Computed values

Crystal	Symmetry	Method	Result
tetragonal Co5Li	P4/mmm	PET-OMat-S (machine-learned potential)	volume of the conventional unit cell 67.75 Å³; number of atoms in the cell 6; volume per atom 11.29 Å³
trigonal Ba3Sb2	P-3m1	rev-vdW-DF2	volume of the conventional unit cell (5 atoms) 227.3 Å³
monoclinic BaSnS2	Cc	r²SCAN+rVV10	volume of the conventional unit cell 471.2 Å³; number of formula units Z 4
TiNbCN	P4mm	r2SCAN	volume of the conventional unit cell 83.63 Å³; number of formula units Z 2
rhombohedral Si3C	R3m	PBEsol	volume of the conventional unit cell (hexagonal axes, Z = 3) 170.2 Å³; volume per atom 14.18 Å³
trigonal PbMgNpO6	P-31c	r2SCAN	volume of the conventional unit cell (18 atoms) 230.2 Å³
tetragonal ZrTa2N	I4/mmm	r2SCAN	volume of the conventional unit cell (Z = 2) 125.4 Å³
rhombohedral NaAuF6	R-3	r2SCAN	volume of the conventional unit cell (hexagonal axes) 342.2 Å³; number of formula units Z 3; volume per atom 14.26 Å³
Sc2InAl3Cd3O12	Cm	SevenNet-0 (machine-learned potential)	volume of the conventional unit cell 520.3 Å³; number of formula units Z 2
orthorhombic Ca5IrAu2	Pbam	r2SCAN	volume of the conventional unit cell (Z = 2) 429.0 Å³; volume per atom 26.81 Å³
tetragonal Mg2IrPtCu4	I4/mmm	HSE06	volume of the conventional unit cell (16 atoms) 218.5 Å³; volume per atom 13.66 Å³
9R Li	R-3m	MEAM (force field)	volume of the conventional unit cell (hexagonal axes) 191.3 Å³; number of atoms in the cell 9; volume per atom 21.26 Å³